Calculated properties

Calculations on ZnIn2GeP4 (I-42m) (temperature: 300, grain: 20) with Boltzmann equation in PET-MAD, on a structure that the potential relaxed and DFT didn't yield an average lattice thermal conductivity at 300 K for a grain size of 20 nm (BTE, machine-learning potential) of 3.55 W/m·K.